{"formula": "rhombohedral Ga5NAs3Sb", "sg": "R3m", "xc": "DFT (PBEsol)", "unit cell volume (hexagonal axes, 30 atoms) [Å³]": 643.6}